First-principles data

compound & symmetry & method & result \\
\hline
B3 aluminium arsenide & - & PET-OMAD-S+D3(BJ) (machine-learned potential) & cell volume V (Z = 4) 178.0 Å³ \\
Cd$_3$SnTe$_4$ & Imma & DFT-r2SCAN & unit cell volume (32 atoms) 927.8 Å³ \\
alpha-trigermanium tetranitride & - & PET-OMat-S (machine-learned potential) & volume of the unit cell 357.6 Å³; number of atoms in the cell 28; volume per atom 12.77 Å³ \\
Ga$_2$TeSe & R3m & SevenNet-0+D3(BJ) (machine-learned potential) & cell volume V (hexagonal axes) 325.3 Å³; number of formula units Z 3 \\